Calculated properties

monoclinic Fr2Fe2Cl7 (space group Cm)
functional: r2SCAN+U+rVV10
3d-projected electron count per Fe site in the occupied bands: 6.0
occupied Fe 3d band center relative to the valence band maximum: -4.75 eV
3p-projected electron count per Cl site in the occupied bands: 5.6
occupied Cl 3p band center relative to the valence band maximum: -2.25 eV

trigonal Ba3Sc2NbO9 (space group P-3m1)
functional: r2SCAN meta-GGA
5p-projected electron count per Ba site in the occupied bands: 5.9
normalized first moment of the occupied Ba 5p projected density of states about EF: -10.42 eV
3d-projected electron count per Sc site in the occupied bands: 1.2
normalized first moment of the occupied Sc 3d projected density of states about EF: -2.22 eV
4d-projected electron count per Nb site in the occupied bands: 2.6
normalized first moment of the occupied Nb 4d projected density of states about EF: -3.36 eV